DFT results

r2SCAN+rVV10 predicts that La<sub>7</sub>BBr<sub>12</sub> (space group R-3, rhombohedral) has an average net Bader charge per La atom of 1.60 e, an average net Bader charge per B atom of -2.31 e and an average net Bader charge per Br atom of -0.74 e.